Computed values

| Formula | Symmetry | Method | Result |
|---|---|---|---|
| tetragonal AsIn5Sb4 | I-4, no. 82 | SevenNet-0+D3(BJ) (machine-learned potential) | conventional cell volume 672.5 Å³; number of formula units Z 2 |
| trigonal CdS2SeZn2 | P3m1, no. 156 | Stillinger-Weber (force field) | unit-cell volume 265.9 Å³; number of formula units Z 2; volume per atom 22.16 Å³ |